Computed values

crystal	symmetry	case	theory	electronic heat capacity coefficient γ [mJ/(mol K²)]
HfNi$_{2}$Si$_{2}$	I4/mmm, No. 139	-1% [001] uniaxial strain	PBEsol+DMFT	5.645
Ti$_{3}$Ru(110) slab	Fm$\bar{3}$m, No. 225	film thickness 8.8 Å	PBEsol+DMFT	29.564